Simulation summary

Within LDA, AgGaGeSe$_4$ (I$\bar{4}$, tetragonal) is found to have a hole conductivity effective mass (directional harmonic mean) of 0.217 m_e.
BaCu2Al (R-3m) (+1.5% uniaxial strain along [0001]) was studied in r2SCAN, where its average lateral strain equals -0.173 %.
SrFe$_2$(PO$_4$)$_2$ (P2$_1$/c, monoclinic) was studied in r²SCAN+U, where its E$_f$(V_O) at the surface equals 4.53 eV.
Ta$_2$VCo$_3$ (R$\bar{3}$m, rhombohedral) was studied in r2SCAN, where its calculated density equals 12.63 g/cm^3, its nearest-neighbor distance averaged over all atoms equals 2.479 Å, its unit cell dimension a equals 4.872 Å, its lattice parameter c equals 11.31 Å and its average distance between Co and its 12 nearest neighbours equals 2.601 Å.
Within PBEsol, Fe2GeO4 (Fd-3m) is found to have a formation energy per atom of -1.27 eV atom⁻¹.
WMo$_2$Se$_2$S$_4$ (P$\bar{6}$m2, hexagonal) was studied in r²SCAN+rVV10, where its calculated E$_g$^dir equals 0.76 eV and its calculated SOC-corrected band gap equals 0.53 eV.
Zr$_2$BC (R$\bar{3}$m, rhombohedral) was studied in r2SCAN (remark: with most of the surface rearranged), where its average surface energy γ$_{avg}$ of the Wulff particle equals 1.80 J/m2, its relative area of the most exposed facet family in the Wulff construction equals 41 %, its particle flatness (Wulff model) equals 1.07, its elongation of the equilibrium morphology equals 1, its sphericity of the equilibrium crystal shape equals 0.94 and its 5 nm particle formation energy equals -0.521 eV atom⁻¹.
Sn substituting for As in YPt5As (P4/mmm) (1 in 4) was studied in r²SCAN+SOC, where its electronic DOS in a window of about ±0.4 eV centered on the Fermi energy equals 0.217 states/eV per atom.
Co$_2$AlGe$_2$ (P$\bar{3}$m1, trigonal) was studied in r2SCAN, where its bulk modulus B equals 152 GPa.
CaCo3C (Pm-3m) (double counting: fixed, bands: pbesol, kelvin: 600) was studied in PBEsol+DMFT at 600 K with a fixed double counting, where its share of the density of states projected onto magnetic ions at the poorer gap edge in dynamical mean-field theory (0 if there is no gap or a wide band sets it) equals 0.00 %.
Within r²SCAN with the gap of HSE06, with independent particles, Sr$_3$CdIrO$_6$ (R$\bar{3}$c, rhombohedral) is found to have an optical constant k of the film at 248 nm of 0.40 and a film refractive index at 248 nm of 2.19.
Within r2SCAN, TiNbMo6 (Amm2) is found to have a ratio of absorption cross-section to particle volume for a small sphere suspended in water at wavelengths of 400 to 700 nm of 11 μm²/μm³ and a ratio of absorption cross-section to particle volume for a small sphere suspended in water at wavelengths of 700 to 1350 nm of 3.6 μm²/μm³.
Sr4SeS3 (P4/mmm) was studied in r²SCAN+rVV10 (remark: without LO-TO splitting), where its highest optical phonon frequency at Γ equals 247 cm⁻¹.
Within r2SCAN, Li$_4$Ce$_3$YSe$_8$ (R$\bar{3}$m, rhombohedral) is found to have a magnetic moment on the cerium atom of 1.01 μ_B.
Within r²SCAN+U shifted to the HSE06 gap, Ra2MnWO6 (Fm-3m) is found to have a long-wavelength refractive index of 2.14, an ion-clamped dielectric constant of 4.56, a refractive index at 589 nm of 2.20, an Abbe number V$_d$ of 25, a threshold energy for direct absorption of 1 per micrometer of 3.77 eV and a calculated energy difference ΔE (absorption onset minus band gap) of 0.17 eV.
C$_{34}$H$_{35}$N$_3$O$_2$ (P1, triclinic) was studied in r²SCAN+rVV10 shifted to the HSE06 gap, where its long-wavelength refractive index equals 1.78, its ion-clamped dielectric constant equals 3.18, its refractive index at 589 nm equals 1.84, its Δn (long-wavelength limit) equals 0.327, its birefringence at 589 nm equals 0.390 and its Abbe number V$_d$ equals 18.
Hf$_4$TeS$_3$H$_4$Br$_4$ (R3m, rhombohedral) was studied in LDA, where its calculated bandgap equals 1.73 eV.
Within HSE06, a neutral Y interstitial in Y2TeSe (P63/mmc) (32-atom cell, from the pure elements) (remark: doubtful: it includes the strain energy of another functional's geometry) is found to have an E$_f$ of 4.37 eV.
La$_8$RhZn$_2$ (C2/m, monoclinic) was studied in r2SCAN, where its spectral reflectance R(λ) at 450 nm equals 61 %, its spectral reflectance R(λ) at 550 nm equals 65 %, its spectral reflectance R(λ) at 633 nm equals 66 % and its spectral reflectance R(λ) at 650 nm equals 66 %.
Within HSE06, Sr$_2$PdAlO$_6$ (I4/m, tetragonal) is found to have a largest absolute integrated magnetization in any Pd atomic sphere of 0.20 μ_B and a largest absolute integrated magnetization in any O atomic sphere of 0.17 μ_B.
Within HSE06, Cs$_3$Cu$_5$O$_4$ (C2/m, monoclinic) (temperature: 300) is found to have a phonon thermal conductivity along c at 300 K from Boltzmann transport calculations with the HSE06 hybrid functional of 0.59 W/mK.
Within HSE06, Na$_2$NbO$_3$F (I4mm, tetragonal) is found to have a calculated direct gap E$_g$,dir of 4.117 eV.
Ce$_2$Ru$_2$Al$_2$C (C2/m, monoclinic) (-0.5% [100] uniaxial strain) was studied in r2SCAN (remark: doubtful: the run may have ended in a false, metastable or unconverged electronic or spin state), where its electronic DOS in a window of about ±0.2 eV centered on the Fermi energy equals 1.350 states/eV per atom, its spin polarization around the Fermi energy equals 58.67 % and its largest on-site spin moment equals 0.712 μ_B.
TaPt$_3$Al$_2$ (P4/mmm, tetragonal) was studied in r2SCAN, where its L* value equals 76, its a* coordinate in CIELAB color space equals 0.00, its CIELAB b* equals 5 and its metric chroma C*$_{ab}$ equals 5.